Computed values

According to DFT-r2SCAN, tetragonal MnRh3Zn4 in P4/mmm, #123 has a net magnetisation of 4.02 μB per formula unit. At the r2SCAN+rVV10 level, Cs4CaCl6 in R-3c shows a net moment of 0.00 μB/formula unit. According to DFT-PBEsol, orthorhombic Fe2Mn3Pt2Ni in Pmm2, #25 (remark: another spin order may be lower) has a magnetic moment per formula unit of 12.99 μB. At the r2SCAN+rVV10 level, tetragonal RaMnBi2 in I4/mmm, #139 shows a magnetic moment per formula unit of 0.00 μB. According to r2SCAN+rVV10, hexagonal TlLuF6 in P-6, #174 has a magnetic moment of 0.00 μB/formula unit. According to DFT-r2SCAN, Ba2Pt2Cu in Cmce has a magnetic moment per formula unit of 0.00 μB. At the r2SCAN+rVV10 level, monoclinic RhTh3Te2 in C2/m, #12 shows a total magnetization per formula unit of 0.00 μB. According to DFT-r2SCAN, monoclinic Mg4ScPS4 in Pm, #6 has a magnetic moment of 0.00 μB per formula unit.